LiMnScF7 [No. 9]
functional: r2SCAN+U
theoretical E_gap: 2.05 eV